When Hf6Mn3NiIr2 (Immm) is calculated with DFT-PBEsol, the unit cell volume (Z = 2) is 380.3 Å³. We ran r2SCAN+rVV10 on Tl$_2$TeBr$_6$ (#128) and found that its unit cell volume (18 atoms) is 582.3 Å³ and its volume per atom is 32.35 Å³. When NbLaBa$_2$O$_6$ (#12) is calculated with SevenNet-0+D3(BJ) (machine-learned potential), the unit cell volume (20 atoms) is 327.2 Å³. When Ga$_2$MgSiN$_4$ (#121) is calculated with DFT-r2SCAN, the unit cell volume is 175.2 Å³ and the number of formula units Z is 2. We ran r2SCAN+SOC on Al$_3$RhMg$_2$ (#166) and found that its unit cell volume (hexagonal axes) is 299.5 Å³ and its number of formula units Z is 3. When Ir$_2$TiHfLi$_2$GeSi (#115) is calculated with DFT-r2SCAN, the unit cell volume is 113.0 Å³, the number of formula units Z is 1 and the volume per atom is 14.12 Å³. When ScAg2Zn (Fm-3m) is calculated with optB88-vdW, the unit cell volume is 283.3 Å³ and the number of atoms in the cell is 16. We ran PET-MAD-S 1.6 (machine-learned potential) on SnSiC$_2$ (#115) and found that its unit cell volume (4 atoms) is 52.02 Å³ and its volume per atom is 13.01 Å³. We ran r2SCAN+U on V$_7$TiBa$_{24}$O$_{40}$ (#119) and found that its unit cell volume is 2517 Å³ and its number of atoms in the cell is 144. When zinc-blende MgSe (F-43m) is calculated with DFT-r2SCAN, the unit cell volume is 209.4 Å³, the number of formula units Z is 4 and the volume per atom is 26.18 Å³. When SnGe$_6$Pb (#160) is calculated with GFN1-xTB (tight binding), the unit cell volume (hexagonal axes) is 654.1 Å³, the number of atoms in the cell is 24 and the volume per atom is 27.25 Å³. We ran r2SCAN+rVV10 on Hg$_2$PCl$_2$ (#12) and found that its unit cell volume (20 atoms) is 471.2 Å³. We ran DFT-PBEsol on Zn$_4$RbP$_3$ (#166) and found that its unit cell volume (hexagonal axes, Z = 3) is 481.6 Å³. When Ni3Sn2Bi2 (C2/m) is calculated with DFT-PBEsol, the unit cell volume is 265.9 Å³, the number of atoms in the cell is 14 and the volume per atom is 18.99 Å³. We ran r2SCAN+rVV10 on Ti5WCo4 (P4/mmm) and found that its unit cell volume is 133.9 Å³ and its number of atoms in the cell is 10. We ran r2SCAN+U on NaLi3MoO5 (P-1) and found that its unit cell volume is 200.4 Å³ and its number of atoms in the cell is 20. When WZ InP is calculated with DFT-r2SCAN, the unit cell volume is 102.9 Å³ and the number of formula units Z is 2. When GaRhFeZr (#216) is calculated with MACE-MPA-0 (machine-learned potential), the unit cell volume (16 atoms) is 241.1 Å³ and the volume per atom is 15.07 Å³. When In5AsSe9 (P63cm) is calculated with r2SCAN+rVV10, the unit cell volume is 762.9 Å³ and the number of atoms in the cell is 30. When Ni3Pb2S2 (R-3m) is calculated with PET-OMat-S (machine-learned potential), the unit cell volume (hexagonal axes) is 382.6 Å³ and the number of atoms in the cell is 21. When cubic SnCaO$_3$ is calculated with DFT (LDA), the unit cell volume is 63.22 Å³ and the number of atoms in the cell is 5. We ran DFT-PBE on Be12Ta (I4/mmm) and found that its unit cell volume (Z = 2) is 222.7 Å³. When Al$_4$SiGe$_3$P$_4$ (#8) is calculated with PET-MAD-S 1.6 (machine-learned potential), the unit cell volume is 509.4 Å³ and the number of formula units Z is 2. When beta-CdTeO$_3$ is calculated with revPBE+D3, the unit cell volume (Z = 16) is 1198 Å³.